r2SCAN+U gives Sr2La2CoW2O12 (space group R-3m) a volume of the unit cell (hexagonal axes, 57 atoms) of 724.5 Å³.
r²SCAN gives tetragonal zirconium copper silicide (ZrCu4Si2) (space group P4_2/mnm) a volume of the unit cell (14 atoms) of 187.9 Å³.